{"formula": "La2RhSn2", "sg": "C2/m", "xc": "r2SCAN meta-GGA", "number of electrons in occupied 5s states per Sn atom": 1.4, "occupied Sn 5s band centre relative to E_F [eV]": -7.36, "number of electrons in occupied 5p states per Sn atom": 2.8, "occupied Sn 5p band centre relative to E_F [eV]": -2.06}
{"formula": "Al8Y", "sg": "I4/mmm, tetragonal", "xc": "r2SCAN meta-GGA", "Y 4d partial density of states at the Fermi level per eV per Y atom": 0.60, "Al 3p partial density of states at the Fermi level per eV per Al atom": 0.25}